compound	space group	case	method	bulk modulus B [GPa]
tetragonal VRuCoAl	P4mm, #99	at the lattice parameters of VRuCoGa	PET-OMat-S (machine-learned potential)	190
monoclinic GaAl$_{2}$(PO$_{4}$)$_{3}$	C2, #5	-	DFT-r2SCAN	37